Calculated properties

Calculations on SrAgAl$_2$Si (space group Imm2, No. 44) with r2SCAN (remark: metallic, and in good metals electrons carry most of the heat) yield a K/μ of 1.40, a compressional wave velocity of 5.51 km/s, a transverse elastic wave velocity v$_t$ of 3.33 km/s, an average speed of sound of 3.68 km/s, a θ$_D$ of 399 K and a minimum lattice thermal conductivity of 0.90 W/mK.

Calculations on Y$_6$NiTe$_5$ (space group C2/m, No. 12) with r²SCAN+rVV10 yield a Ni-site V$_{zz}$ of -1.55 ×10²¹ V/m², a Ni-site field-gradient asymmetry parameter of 0.18, a magnitude of C$_Q$(Ni) of 6.09 MHz and a position of the highest-frequency peak in the nickel NQR spectrum of 3.06 MHz.

With r2SCAN, we obtain for iron replacing ruthenium (Fe$_\text{Ru}$) in YRuGa$_5$ (space group P4/mmm, No. 123) (sublattice concentration 1/4) a ΔE$_{sub}$ of 1.24 eV.

With r2SCAN, we obtain for BaSrCa$_2$Ni (space group P4/mmm, No. 123) a reflectance trough wavelength of 430 nm and a reflectance at the local minimum of the reflection spectrum of 52 %.

Calculations on conduction electrons in lithium triniobate (space group P2$_1$/c, No. 14) with r²SCAN+SOC (remark: The electrons are so heavy that they may hop rather than move in bands, which the calculation assumes) yield a thermopower at 900 K for a doping level of 1e+18 cm⁻³ of -801 uV/K, a thermopower at 900 K for a doping level of 1e+19 cm⁻³ of -602 uV/K, a thermopower at 900 K for a doping level of 1e+20 cm⁻³ of -404 uV/K and a thermopower at 900 K for a doping level of 1e+21 cm⁻³ of -206 uV/K.

With r2SCAN, we obtain for RhPtGe (space group F$\bar{4}$3m, No. 216) a V/N of 15.9 Å³ per atom.

With r2SCAN, we obtain for NbPt$_7$ (space group C2/m, No. 12) a Nb-site V$_{zz}$ of 2.03 ×10²¹ V/m², a Nb-site field-gradient asymmetry parameter of 0.66, a magnitude of C$_Q$(Nb) of 15.7 MHz and a position of the highest-frequency peak in the niobium NQR spectrum of 2.52 MHz.

Calculations on PtGa$_2$Al$_8$ (space group C2/m, No. 12) with r2SCAN yield a ΔH$_f$ of -0.16 eV atom⁻¹.